Calculated properties

Within HSE06, C on Si's site next to C on Si's site in α-quartz SiO2 [P3221] (remark: C_Si–C_Si(0) may not be converged; the host may rearrange around C_Si–C_Si(-1)) is found to have a transition level above valence band (0/-1) of 6.03 eV and a transition level below conduction band (0/-1) of 1.75 eV. Ca<sub>3</sub>CdTe<sub>4</sub> [No. 215] was studied in r2SCAN+rVV10, where its formation energy equals -1.30 eV per atom. Zr4SnGe [P4/mcc] was studied in r²SCAN, where its mean interband ε2 from 800 to 2500 nm equals 30. Within MS0, MgTcF<sub>6</sub> [No. 148] (remark: doubtful: the average over energy may be far from the value at the Fermi level itself, and can even change the other way) is found to have a density of states within about 0.2 eV of the Fermi level of 1.344 states/eV per atom. Cd<sub>3</sub>BeS<sub>4</sub> [No. 215] was studied in r²SCAN, where its elastic constant (C11) equals 88.5 GPa, its elastic constant (C12) equals 57.9 GPa and its elastic constant (C44) equals 32.9 GPa. ZrMn3 [P1] was studied in r²SCAN, where its mean Bader basin volume (Zr) equals 15.7 Å³ and its mean Bader basin volume (Mn) equals 16.2 Å³. Within r2SCAN with HSE06 band edges, TaC/AlP (001) (remark: this method failed a lab check: a barrier's change between two contacts on one III–V crystal; this method failed a lab check: a barrier's change between two nitrides or other such compounds on Si or Ge) is found to have an electron barrier of 0.51 eV and a hole barrier of 1.75 eV. Within r²SCAN, LaFe<sub>5</sub> [No. 191] is found to have a shear modulus of 47.8 GPa, a Young's modulus of 124 GPa, a Poisson ratio of 0.30, a density of 7.25 g/cm³, a hydrostatic bulk modulus of 99.3 GPa and a universal anisotropy index of 0.24.